First-principles data

With DD-r2SCANH with spin-orbit coupling, we obtain for ZnBe3Te4 (Pmn21) a calculated band-gap energy of 2.59 eV.
Calculations on Sr2InGa3Al4 (P-4m2) with DFT-r2SCAN yield a calculated band-gap energy of 0.00 eV.
With DFT-HSE06, we obtain for BaAuBi (P-6m2) a calculated band-gap energy of 0.00 eV.
With GW (G₀W₀@r2SCAN), we obtain for LiTaF6 (R-3) a calculated band-gap energy of 11.31 eV.
With DFT-r2SCAN, we obtain for ScV2Ni9 (P4/mmm) a calculated band-gap energy of 0.00 eV.
Calculations on C6H11N9O10 (P21) with DFT-HSE06 yield a calculated band-gap energy of 3.54 eV.
Calculations on Mg2Cd2HgTe5 (Cm) (+2% biaxial (001) strain at constant perpendicular cell length) with DFT-HSE06 yield a calculated band-gap energy of 1.59 eV.
With DFT-HSE06, we obtain for FeIn8V7O32 (Fmm2) a calculated band-gap energy of 2.59 eV.